Computed values

With r2SCAN, we obtain for orthorhombic HfW$_{2}$O$_{6}$ (Pbcn) a total magnetic moment per formula unit of 0.00 μB. Calculations on RhPt3O8 (P2/m) with r2SCAN (remark: another spin order may be lower) yield a total magnetic moment per formula unit of 1.02 μB. Calculations on orthorhombic CaUO$_{3}$ (Pmma) with r2SCAN+U yield a total magnetic moment per formula unit of 0.00 μB. With r2SCAN, we obtain for tetragonal Nb$_{5}$V$_{2}$Si (I4/mcm) a total magnetic moment per formula unit of 0.00 μB. With PBEsol, we obtain for Ca2ZrMnBi4 (P-4m2) (remark: another spin order may be lower) a total magnetic moment per formula unit of 2.87 μB. With r2SCAN+rVV10, we obtain for monoclinic K$_{2}$UPuTe$_{4}$ (P2/m) a total magnetic moment per formula unit of 8.0 μB. Calculations on tetragonal LaZn$_{2}$Ga$_{4}$ (P$\bar{4}$m2) with PBEsol yield a total magnetic moment per formula unit of 0.00 μB. With r2SCAN, we obtain for LuCr2Ga4 (I4/mmm) a total magnetic moment per formula unit of 0.00 μB. With PBE, we obtain for double perovskite La$_{2}$ZnRhO$_{6}$ a total magnetic moment per formula unit of 1.0 μB. Calculations on tetragonal Cd$_{2}$GeSe$_{4}$ (I$\bar{4}$) with r2SCAN+rVV10 yield a total magnetic moment per formula unit of 0.00 μB. Calculations on tetragonal Fe$_{5}$Al$_{4}$Si (P4/mmm) with PBEsol yield a total magnetic moment per formula unit of 2.48 μB. With r2SCAN, we obtain for Zr2Co6B (Fm-3m) a total magnetic moment per formula unit of 2.87 μB. With r2SCAN+rVV10, we obtain for triclinic C$_{8}$H$_{20}$Cu$_{4}$N$_{2}$O$_{18}$P$_{4}$ (P$\bar{1}$) a total magnetic moment per formula unit of 0.00 μB. With r2SCAN+rVV10, we obtain for rhombohedral Y$_{3}$C$_{12}$P$_{2}$ (R$\bar{3}$m) a total magnetic moment per formula unit of 0.00 μB. Calculations on monoclinic Sr$_{2}$CuP$_{2}$O$_{8}$ (C2/m) with optB88-vdW (remark: doubtful: a missing or small moment may come from starting with too little spin, or none) yield a total magnetic moment per formula unit of 0.00 μB. Calculations on Th3P4-type U3As4 (I-43d) with r2SCAN+rVV10 yield a total magnetic moment per formula unit of 6.00 μB. Calculations on triclinic Y$_{8}$Sc$_{7}$GaO$_{24}$ (P$\bar{1}$) with r2SCAN0 yield a total magnetic moment per formula unit of 0.00 μB. Calculations on tetragonal MgV$_{3}$O$_{4}$ (I4/mmm) with r2SCAN+U yield a total magnetic moment per formula unit of 0.00 μB. With r2SCAN+D4, we obtain for rhombohedral NbSeI (R3m) (remark: the magnetic order is undecided) a total magnetic moment per formula unit of 0.50 μB. Calculations on trigonal CrPtTe$_{2}$ (P$\bar{3}$m1) with PBEsol (remark: another spin order may be lower) yield a total magnetic moment per formula unit of 3.17 μB. With r2SCAN+rVV10, we obtain for La3FeBi (Pm-3m) a total magnetic moment per formula unit of 0.00 μB. With r2SCAN, we obtain for monoclinic La$_{6}$Ir$_{3}$Sn (P2$_{1}$/m) a total magnetic moment per formula unit of 0.00 μB. With r2SCAN, we obtain for CaCsO4Ta (P21/m, no. 11) a total magnetic moment per formula unit of 0.00 μB. Calculations on double perovskite La$_{2}$FeCrO$_{6}$ (R$\bar{3}$) with r2SCAN+U yield a total magnetic moment per formula unit of 2.0 μB.